Simulation summary

* CdAl4Sb4S in R3m, #160, substitutional In on the Cd site (In(Cd)): r2SCAN+rVV10 with HSE06 band edges number of unpaired electrons in the +1 charge state 0.00, number of unpaired electrons in the 0 charge state 1, number of unpaired electrons in the -1 charge state 0.00
* Ba2InO3F in P4/nmm, #129, vacancy on the O sublattice (V(O)), 4f site at (0.75, 0.25, 0.26): r2SCAN with HSE06 band edges (remark: further charges may be stable) number of unpaired electrons in the +2 charge state 0.00, number of unpaired electrons in the +1 charge state 1, number of unpaired electrons in the 0 charge state 0.00